DFT results

Crystal & Symmetry & Case & Functional & Result \\
\hline
tetragonal barium indium fluoride Ba3In2F12 & P4/mbm, No. 127 & - & GW (G0W0 from r²SCAN) & theoretical least direct gap 8.90 eV; quasiparticle weight at valence top 0.79; quasiparticle weight at conduction bottom 0.87; theoretical band gap with spin-orbit coupling 8.89 eV; theoretical least direct gap with spin-orbit coupling 8.89 eV \\
Ba3ZnO4 & R-3c & (10-11) surface, ending in half a plane of BaZnO over Ba & r²SCAN & surface energy 0.8 J/m2 \\